First-principles data

Zr6NO2 (space group Pnnm, No. 58), (001)-oriented surface, 4.9 Å thick by PBEsol => surface energy 1.81 J/m²
LiAg3Pt2O6 (space group C2/m, No. 12) by r2SCAN => energy above hull 0.0 meV/atom, cohesive energy 3.98 eV/atom, density 8.98 g/cm³, formation energy with spin-orbit coupling -0.775 eV/atom
Ca3TeO6 (space group R-3, No. 148) by HSE06 => theoretical band gap 4.96 eV
Ti8WSn2 (space group Immm), 119Sn Mössbauer spectrum by r2SCAN => isomer shift against CaSnO3 or SnO2 (Sn) 1.51 mm/s, quadrupole splitting (Sn) -0.43 mm/s, field gradient Vzz (Sn) 4.60 ×10²¹ V/m², field gradient's asymmetry (Sn) 0.90
Cs2PbClI5 (space group I4mm) by HSE06 => formation energy -1.07 eV per atom
MgAl (space group Cmcm, No. 63) by r2SCAN => width of hyperbolic range 0.00 eV, mean interband ε2 from 800 to 2500 nm 55
MgMn5Ti(PO4)6 (space group P1, No. 1) by r²SCAN+U => mean Bader basin volume (Mg) 5.0 Å³, mean Bader basin volume (Mn) 10.1 Å³, mean Bader basin volume (Ti) 6.7 Å³, mean Bader basin volume (P) 2.8 Å³, mean Bader basin volume (O) 15.5 Å³
MgCu5S5Se (space group P3m1, No. 156) by r²SCAN+D4 => density of states within about 0.4 eV of the Fermi level 0.669 states/eV per atom
Mn2Te2Se (space group R-3m) by r²SCAN+rVV10 => plasma frequency 3.36 eV, rms Fermi velocity 6.19 ×10⁵ m/s, resistivity times mean free path 28.5 ×10⁻¹⁶ Ω m², lowest plasma frequency 2.61 eV, highest plasma frequency 3.68 eV, resistivity times mean free path along best axis 24.3 ×10⁻¹⁶ Ω m²
SrGaS3 (space group P-1, No. 2) by r2SCAN => volume 24.0 Å³ per atom
ThTe2 (space group P-3m1, No. 164), temperature: 300, mass of: Th, mass: 100.0 by Boltzmann equation in PET-MAD, on a structure that the potential relaxed and DFT didn't, with Th's mass set to 100 => mean lattice thermal conductivity at 300 K by the Boltzmann equation in a learned potential, with one element's mass changed 7.24 W/(m K), lattice thermal conductivity in its best direction at 300 K by the Boltzmann equation in a learned potential, with one element's mass changed 10.59 W/(m K), lattice thermal conductivity in its worst direction at 300 K by the Boltzmann equation in a learned potential, with one element's mass changed 0.56 W/(m K), ratio of the best direction's lattice thermal conductivity to the worst's at 300 K by the Boltzmann equation in a learned potential, with one element's mass changed 19.01, mean lattice thermal conductivity with one isotope of each element at 300 K by the Boltzmann equation in a learned potential, with one element's mass changed 7.36 W/(m K), mean width of the phonons, as a share of their frequency, at 300 K by the Boltzmann equation in a learned potential, with one element's mass changed 0.68 %
NbRuCu4 (space group F-43m, No. 216) by PET-OMat-S (machine-learned potential) => formation energy 0.01 eV per atom